{"formula": "a-SiN:H (36 at.% Si, 29 at.% N and 35 at.% H, mass density 2.274 g cm⁻³)", "xc": "r2SCAN+rVV10", "remark": "a learned potential made the glass; this method failed its lab check; its conductivities tend to be low", "Allen-Feldman thermal conductivity (100 K) [W/(m K)]": 0.345, "Allen-Feldman thermal conductivity (150 K) [W/(m K)]": 0.501, "Allen-Feldman thermal conductivity (200 K) [W/(m K)]": 0.616, "Allen-Feldman thermal conductivity (250 K) [W/(m K)]": 0.704, "Allen-Feldman thermal conductivity (400 K) [W/(m K)]": 0.871, "Allen-Feldman thermal conductivity (500 K) [W/(m K)]": 0.933}